Computed values

Crystal	Space group	Functional	Refractive index at 589 nm (nearly perpendicular to the ab plane)	Refractive index at 589 nm (at 9° from a)	Refractive index at 589 nm (along b)
lanthanum tungsten oxide (La3WO7)	P21/m	r2SCAN+U shifted to the HSE06 gap	2.21	2.29	2.39